Computed values

* Ti3MoC2N2 (C2): PBEsol+DMFT electronic heat capacity coefficient γ 7.440 mJ/(mol K²)
* Hf2NbIr (P4/mmm): DFT (r2SCAN) energy above hull 97 meV/atom, cohesive energy 7.08 eV/atom, states at Fermi level 0.94 per eV per atom, unenhanced Sommerfeld coefficient 8.84 mJ/(mol K²), density 14.39 g/cm³, formation energy with spin-orbit coupling -0.517 eV/atom
* SrNiGa3 (I4mm): DFT (r2SCAN) energy above hull 69 meV/atom, cohesive energy 3.45 eV/atom, states at Fermi level 0.48 per eV per atom, unenhanced Sommerfeld coefficient 5.60 mJ/(mol K²), density 6.17 g/cm³
* TaZr₂C₂ (C2/c, No. 15): DFT (r2SCAN) vibrational entropy (50 K) 5.5 J/(mol K), vibrational entropy (100 K) 26.5 J/(mol K), vibrational entropy (200 K) 70.0 J/(mol K), vibrational entropy (298 K) 105.5 J/(mol K), vibrational entropy (600 K) 181.5 J/(mol K), vibrational entropy (1000 K) 242.0 J/(mol K)
* UK₂S₃ (C2/m, No. 12): r2SCAN+rVV10 energy above hull 0.0 meV/atom, cohesive energy 4.59 eV/atom, states at Fermi level 0.14 per eV per atom, unenhanced Sommerfeld coefficient 1.98 mJ/(mol K²), density 4.19 g/cm³, formation energy with spin-orbit coupling -1.756 eV/atom
* amorphous As27Ge22Te51: r2SCAN+rVV10 (remark: a learned potential made the glass) vibrational entropy at 300 K 5.38 k_B per atom, zero-point energy 22.4 meV/atom
* Ga₅AuCo₄ (P4/mmm, No. 123): DFT (r2SCAN) energy above hull 61 meV/atom, cohesive energy 3.79 eV/atom, states at Fermi level 0.30 per eV per atom, unenhanced Sommerfeld coefficient 7.2 mJ/(mol K²), density 10.24 g/cm³, formation energy with spin-orbit coupling -0.135 eV/atom
* GaIn₄RhY (P4/mmm, No. 123): DFT (r2SCAN) energy above hull 45 meV/atom, cohesive energy 3.66 eV/atom, states at Fermi level 0.32 per eV per atom, unenhanced Sommerfeld coefficient 5.25 mJ/(mol K²), density 7.80 g/cm³
* PdTa₄ (I4/m, No. 87): PBEsol+DMFT electronic heat capacity coefficient γ 11.255 mJ/(mol K²)
* Ru₅Nb₂YB₂ (Cmmm, No. 65): DFT (r2SCAN) energy above hull 0.0 meV/atom, cohesive energy 6.62 eV/atom, states at Fermi level 0.36 per eV per atom, unenhanced Sommerfeld coefficient 8.5 mJ/(mol K²), density 9.59 g/cm³
* Hf2ZrAlC4 (Pmmm): PET-OMAD-S (machine-learned potential) lowest optical phonon at the zone centre (negative if imaginary) 114.9 cm⁻¹, mean linear thermal expansion coefficient at 300 K 7.657 10⁻⁶/K, mean Grüneisen parameter at 300 K 1.885, heat capacity at constant pressure at 300 K 155.28 J/(mol K), entropy at 298.15 K 155.52 J/(mol K)
* CoLiAs (P4/nmm, No. 129): DFT (r2SCAN) vibrational entropy (50 K) 5.1 J/(mol K), vibrational entropy (100 K) 20.4 J/(mol K), vibrational entropy (200 K) 53.7 J/(mol K), vibrational entropy (298 K) 79.2 J/(mol K), vibrational entropy (600 K) 128.4 J/(mol K), vibrational entropy (1000 K) 166.2 J/(mol K)